Computed values

## Pt3Zr5 [P63/mcm, No. 193]
r2SCAN meta-GGA results
E_form: -0.90 eV/atom

## ordered ZnSe0.75Te0.25 [Cm, No. 8]
GGA-PBEsol results
E_form: -0.58 eV/atom